* RbNaSc2O4 [C2/m]: r2SCAN meta-GGA heat of formation -2.95 eV atom⁻¹
* RbAuH4 [I4/mcm]: DFT (PBEsol) heat of formation -0.12 eV atom⁻¹
* URh2B2C [I4/mmm]: r2SCAN meta-GGA heat of formation -0.56 eV atom⁻¹
* ScSiTe3 [R-3]: r2SCAN+rVV10 heat of formation -0.80 eV atom⁻¹
* chromium(II,III) fluoride [P-1]: r2SCAN meta-GGA heat of formation -2.93 eV atom⁻¹
* Pd8Ge3Si [Pmm2]: r2SCAN meta-GGA heat of formation -0.40 eV atom⁻¹
* trititanium pentoxide [Cmc21]: r2SCAN+U heat of formation -3.22 eV atom⁻¹ [observed: Ti3O5 (monoclinic, C2/m): formation enthalpy -2458 kJ/mol, or -3.184 eV/atom]
* K2Zn2AlAs3 [Pm]: r2SCAN meta-GGA heat of formation -0.62 eV atom⁻¹
* KInTe2 [I4/mcm]: r2SCAN meta-GGA heat of formation -0.90 eV atom⁻¹
* ThSi2-type yttrium disilicide: r2SCAN+rVV10 heat of formation -0.59 eV atom⁻¹
* Hg3Te2I2 [C2]: r2SCAN meta-GGA heat of formation -0.32 eV atom⁻¹
* barium titanium sulfide [P63mc]: r2SCAN meta-GGA heat of formation -1.94 eV atom⁻¹